Calculated properties

When Co5PtS8 (F-43m) is calculated with DFT-r2SCAN, the imaginary part of the dielectric constant due to interband transitions at 3 eV is 10 and the imaginary part of the dielectric constant due to interband transitions at 5 eV is 4.3. When YPd₂In₂ (P2₁/m) is calculated with DFT-r2SCAN, the imaginary part of the dielectric constant due to interband transitions at 3 eV is 13 and the imaginary part of the dielectric constant due to interband transitions at 5 eV is 6.8.